Calculated properties

Within r²SCAN, YScCuGa (space group F-43m, no. 216) is found to have a volume-normalised absorption cross-section of a small spherical particle in water over 400–700 nm of 16 μm²/μm³ and a volume-normalised absorption cross-section of a small spherical particle in water over 700–1350 nm of 6.4 μm²/μm³. TlNdMo2O8 (space group P4/nnc, no. 126) was studied in r²SCAN, where its energy spacing of the two uppermost valence bands equals 0.00 eV.